Calculated properties

Q: What does rVV10 give for ZrSn₃S₃Se₅ (space group No. 156)?
A: The unit cell volume is 306.9 Å³ and the number of formula units Z is 1.

Q: What does r²SCAN give for NbCu₂ (space group No. 139)?
A: The cell volume V is 82.08 Å³ and the number of formula units Z is 2.

Q: What does AM05 give for RbBO2 (space group R-3c)?
A: The cell volume V (hexagonal axes) is 1206 Å³, the number of formula units Z is 18 and the volume per atom is 16.75 Å³.

Task: estimate the r²SCAN result for B₂SbAs (space group No. 115).
Answer: volume of the unit cell (4 atoms) 63.53 Å³ and volume per atom 15.88 Å³

Q: What does MACE-MPA-0+D3(BJ) (machine-learned potential) give for half-Heusler TiNiSn (space group No. 216)?
A: The cell volume (12 atoms) is 203.4 Å³ and the volume per atom is 16.95 Å³.

Q: What does r2SCAN+U give for Na₁₅W₄O₂₀ (space group No. 2)?
A: The unit cell volume (Z = 2) is 955.5 Å³ and the volume per atom is 12.25 Å³.

Q: What does HSE06 give for GaB3As3Sb (space group P3m1)?
A: The unit cell volume (Z = 1) is 134.5 Å³ and the volume per atom is 16.81 Å³.

Task: estimate the r²SCAN result for NiIrGa (space group No. 12).
Answer: volume of the conventional unit cell 154.7 Å³, number of formula units Z 4 and volume per atom 12.89 Å³

Q: What does PBE give for GeSiO₄ (space group No. 9)?
A: The unit cell volume is 912.7 Å³ and the number of formula units Z is 8.

Task: estimate the r2SCAN+rVV10 result for CaPbS2 (space group R-3m).
Answer: conventional cell volume (hexagonal axes) 296.3 Å³ and number of formula units Z 3

Task: estimate the PBEsol result for La2Ge2Te (space group R-3m).
Answer: unit cell volume (hexagonal axes) 405.9 Å³ and number of formula units Z 3

Q: What does r2SCAN+rVV10 give for RbSiF5 (space group Cm)?
A: The cell volume (28 atoms) is 520.8 Å³ and the volume per atom is 18.60 Å³.

Q: What does r2SCAN-L give for TiPt8 (space group I4/mmm)?
A: The unit cell volume (Z = 2) is 279.4 Å³ and the volume per atom is 15.52 Å³.

Q: What does PET-MAD-S 1.6 (machine-learned potential) give for ilmenite-type MgGeO3 (space group R-3)?
A: The conventional cell volume (hexagonal axes, 30 atoms) is 291.4 Å³.

Q: What does rev-vdW-DF2 give for Ge2InSbTe5 (space group Cm)?
A: The conventional cell volume is 567.2 Å³ and the number of atoms in the cell is 18.

Task: estimate the r²SCAN result for Ti₃Mn₂In (space group No. 123).
Answer: volume of the conventional unit cell (Z = 1) 90.06 Å³

Q: What does PET-OMat-S (machine-learned potential) give for Fe₂Ni (space group No. 164)?
A: The unit cell volume is 34.18 Å³, the number of atoms in the cell is 3 and the volume per atom is 11.39 Å³.

Task: estimate the r²SCAN result for Zr₆ZnP₂ (space group No. 189).
Answer: cell volume V 173.2 Å³, number of atoms in the cell 9 and volume per atom 19.25 Å³

Task: estimate the r2SCAN+rVV10 result for CsIrF₄ (space group No. 127).
Answer: unit-cell volume (12 atoms) 197.4 Å³

Q: What does PET-OMat-S (machine-learned potential) give for KYSe₂ (space group No. 166)?
A: The unit-cell volume (hexagonal axes) is 354.7 Å³ and the number of formula units Z is 3.

Task: estimate the SevenNet-0 (machine-learned potential) result for Ir₈Ag (space group No. 139) (remark: doubtful: it relaxed to a cell whose proportions differ from the given one's by over 8%).
Answer: unit cell volume 269.8 Å³ and number of formula units Z 2

Q: What does PET-MAD-S 1.6 (machine-learned potential) give for CsMgBeF₅ (space group No. 1)?
A: The unit cell volume is 144.0 Å³ and the number of formula units Z is 1.

Task: estimate the PBEsol result for Nb₂CrFe (space group No. 123).
Answer: unit cell volume 56.04 Å³ and number of atoms in the cell 4

Task: estimate the r²SCAN result for Ni₂₀Zn₃B₆ (space group No. 225).
Answer: unit-cell volume 1122 Å³ and number of atoms in the cell 116

Task: estimate the PBEsol result for cubic BaZrO3 (space group Pm-3m).
Answer: unit cell volume 73.28 Å³ and number of formula units Z 1

Q: What does r2SCAN+rVV10 give for C13H8ClNO3 (space group P-1)?
A: The conventional cell volume (Z = 2) is 538.2 Å³.

Task: estimate the LDA result for Al₄AsBi₃ (space group No. 25).
Answer: unit-cell volume (8 atoms) 227.5 Å³

Task: estimate the PBEsol result for Ta₅N₆ (space group No. 193).
Answer: unit cell volume 239.8 Å³ and number of formula units Z 2

Task: estimate the PBEsol result for BaAuSn (space group Cmcm).
Answer: volume of the conventional unit cell (Z = 4) 369.6 Å³ and volume per atom 30.80 Å³

Q: What does B1WC give for Bi₂O₂Se (space group No. 139)?
A: The cell volume is 179.6 Å³ and the number of atoms in the cell is 10.

Q: What does PBE give for LaPtAl₂ (space group No. 63)?
A: The conventional cell volume is 343.4 Å³, the number of atoms in the cell is 16 and the volume per atom is 21.46 Å³.

Task: estimate the optB86b-vdW result for half-Heusler TiPtSn.
Answer: unit cell volume 237.0 Å³, number of formula units Z 4 and volume per atom 19.75 Å³